Simulation summary

According to HSE06, orthorhombic La3Y3Zn3AlSn2 [Imm2, #44] has a unit cell volume (Z = 2) of 630.6 Å³.

At the vdW-DF-C09 level, LaCuAu2 [I4/mmm] shows a cell volume of 160.6 Å³ and a number of formula units Z of 2.

According to PET-OMat-S (machine-learned potential), monoclinic Pb6S2Se3Te [C2/m, #12] has a unit cell volume (Z = 2) of 719.9 Å³.

According to r2SCAN, tetragonal EuNi5InAs2 [P4/mmm, #123] has a unit cell volume of 138.1 Å³ and a number of formula units Z of 1.

According to PBEsol, tetragonal Ba4PbP [P4/mmm, #123] has a conventional cell volume of 248.3 Å³ and a number of formula units Z of 1.

At the PBEsol level, orthorhombic nickel monosilicide [Cmmm, #65] shows a unit cell volume (4 atoms) of 44.22 Å³.

According to SevenNet-0 (machine-learned potential), trigonal CoCuIn [P3m1, #156] has a unit cell volume (Z = 1) of 44.81 Å³.

At the SG4 level, cubic tantalum metal [Pm-3n, #223] shows a unit cell volume (8 atoms) of 145.6 Å³.

At the GAM level, rhombohedral Rb4HgP2 [R-3m, #166] shows a conventional cell volume (hexagonal axes) of 876.5 Å³, a number of formula units Z of 3 and a volume per atom of 41.74 Å³.

According to MACE-MPA-0 (machine-learned potential), Nb2NiCo3 [R-3m] has a unit cell volume (hexagonal axes) of 231.2 Å³ and a number of formula units Z of 3.

According to r2SCAN+rVV10, Ag2CdSiSe4 [I-42m] has a unit cell volume of 404.6 Å³, a number of formula units Z of 2 and a volume per atom of 25.29 Å³.

At the PBEsol level, trigonal Tl6AsPO8 [P3, #143] shows a conventional cell volume of 320.5 Å³, a number of atoms in the cell of 16 and a volume per atom of 20.03 Å³.